Simulation summary

Q: What does r2SCAN meta-GGA give for recoil-free γ-ray resonance absorption by tin-119 in Co₂TiSn (No. 194)?
A: The isomeric shift of Sn referred to CaSnO₃ or SnO₂ is 1.20 mm/s, the tin quadrupole splitting Δ is 0.21 mm/s, the tin electric field gradient (V_zz) is -2.59 ×10²¹ V/m² and the asymmetry parameter η of the Sn EFG tensor is 0.00.

Task: estimate the r²SCAN+rVV10 with HSE06 band edges result for P4/mmm Sr₂Nb₅O₉(001) on an Imma Zn₂SnO₄(010) [spinel (110)] substrate (remark: this method failed a lab check: a barrier's change between two metals on one substrate).
Answer: Φ_Bp 2.76 eV

Task: estimate the r2SCAN meta-GGA result for Al2AsP (P-4m2) (remark: signs depend on the cell's orientation).
Answer: second-order NLO tensor element d31 20.5 pm/V

Q: What does r2SCAN meta-GGA give for Sc₃Cu₂Ga₇ (No. 166)?
A: The gallium 4p occupation number per atom is 2.4 and the band center ε_4p − E_F of occupied Ga states is -4.04 eV.

Q: What does r2SCAN meta-GGA give for HfZrNb14 (Cmmm)?
A: The width of the energy range where the principal components of Re ε differ in sign is 0.00 eV and the interband ε_2 averaged over 800–2500 nm is 43.

Q: What does HSE06+SOC give for holes in Sr(ClO3)2 (Fdd2) (remark: The holes are so heavy that they may hop rather than move in bands, which the calculation assumes)?
A: The highest power factor normalised by the relaxation time at room temperature is 12 ×10¹⁰ W/(m K² s), the highest power factor normalised by the relaxation time at 600 K is 14 ×10¹⁰ W/(m K² s) and the highest power factor normalised by the relaxation time at 900 K is 13 ×10¹⁰ W/(m K² s).

Task: estimate the r2SCAN meta-GGA result for La₂Pd₄Al₃Sn (No. 115).
Answer: real relative permittivity (n² − k²) at 633 nm -9.7 and Im(ε) at 633 nm 13

Q: What does r2SCAN meta-GGA give for Cs₂KNa₂ReO₆ (No. 12)?
A: The cesium 5p occupation number per atom is 5.9, the occupied Cs 5p band center relative to the valence band maximum is -7.42 eV, the potassium 3p occupation number per atom is 6.0, the occupied K 3p band center relative to the valence band maximum is -12.57 eV, the rhenium 5d occupation number per atom is 3.8 and the occupied Re 5d band center relative to the valence band maximum is -4.31 eV.

Q: What does r2SCAN meta-GGA give for La₂Sc₂Ge₂N (No. 139) (remark: metallic, and in good metals electrons carry most of the heat)?
A: The κ_e (Wiedemann–Franz, 300 K) is 4.3 W/m-K, the ratio of bulk to shear moduli (K/G) is 1.45, the v_l is 5.34 km s⁻¹, the sound velocity v_T (shear mode) is 3.20 km s⁻¹, the average acoustic velocity is 3.54 km s⁻¹, the T_D is 376 K and the minimum lattice thermal conductivity is 0.83 W/m-K.

Q: What does DFT-LDA give for At₂Cl (No. 5) (remark: without LO-TO splitting)?
A: The highest optical phonon frequency at Γ is 243 cm^-1.

Q: What does r2SCAN meta-GGA give for AgAu₂Zn (No. 71)?
A: The ρλ product along the least favorable axis is 9.98 ×10⁻¹⁶ Ω m².

Q: What does r²SCAN+rVV10 with HSE06 band edges give for Li substituting for Mg (Li_Mg) in Cu₂MgSiTe₄ (No. 121) (in the growth limit that most favours this defect)?
A: The formation energy at the VBM for charge state 0 is 0.53 eV and the formation energy at the VBM for charge state -1 is 0.60 eV.

Q: What does r2SCAN meta-GGA give for CoAgAl2 (P4/mmm)?
A: The reflectance (λ = 450 nm) is 45 %, the reflectance (λ = 550 nm) is 47 %, the reflectance (λ = 633 nm) is 47 % and the reflectance (λ = 650 nm) is 47 %.

Task: estimate the r2SCAN meta-GGA result for CoPd12Sn3 (P4/mmm).
Answer: ρλ product along the least favorable axis 38.1 ×10⁻¹⁶ Ω m² and current spin polarization 19 %

Task: estimate the r2SCAN meta-GGA result for CaLaRh₄Sn₂ (No. 187) (remark: metallic, and in good metals electrons carry most of the heat).
Answer: ratio of bulk to shear moduli (K/G) 2.09, v_l 3.76 km s⁻¹, sound velocity v_T (shear mode) 2.03 km s⁻¹, average acoustic velocity 2.27 km s⁻¹, T_D 247 K and minimum lattice thermal conductivity 0.58 W/m-K

Task: estimate the r2SCAN meta-GGA result for MnCoRuSn (F-43m).
Answer: manganese 3d occupation number per atom 5.6, band center ε_3d − E_F of occupied Mn states -2.88 eV, cobalt 3d occupation number per atom 7.9, band center ε_3d − E_F of occupied Co states -2.16 eV, ruthenium 4d occupation number per atom 7.7 and band center ε_4d − E_F of occupied Ru states -2.48 eV

Task: estimate the r2SCAN meta-GGA result for CdGaON (No. 29).
Answer: net magnetization 0.00 Bohr magnetons per atom

Q: What does r2SCAN meta-GGA give for a (100) slab of KCoO₂ (No. 122)?
A: The surface energy per unit area is 0.66 J/m^2.

Q: What does r2SCAN meta-GGA give for the (001) surface of Sr3Cu2Fe2O5S2 (I4/mmm) (ending in half a plane of Cu over S, from the bulk band edges)?
A: The surface EA is 4.14 eV.

Q: What does SCAN give for BaV₂O₆·H₂O (No. 19)?
A: The second-order elastic constant C33 is 33.5 GPa, the second-order elastic constant C44 is 15.3 GPa and the second-order elastic constant C66 is 27.6 GPa.

Q: What does r²SCAN+U give for NaBiCoF₆ (No. 163)?
A: The energy above the hull (EAH) is 43 meV per atom, the volumetric mass density is 5.25 g/cm^3 and the formation energy with SOC is -2.528 eV per atom.

Task: estimate the PET-OMat-S (machine-learned potential) result for HfTiTe₄ (No. 13) (remark: doubtful: it includes the strain energy of another functional's geometry).
Answer: E − E(P2/m ordering) -0.601 meV per atom

Q: What does DFT-LDA give for Hf₂CoPd (No. 38)?
A: The average DOS within approximately ±0.4 eV of the Fermi level is 0.734 states/eV per atom.

Task: estimate the r²SCAN+rVV10 result for Sr2MgIr (R3m).
Answer: bare intraband plasma frequency ħω_p 3.62 eV, smallest eigenvalue of the unscreened plasma frequency tensor 3.52 eV, energy of the lowest plasmon mode 5.80 eV, Q_LSP (−ε′/ε″) at 633 nm 0.32, solar absorptance of an opaque sample 47 % and visible transmittance T_vis at a film thickness of 10 nm 41 %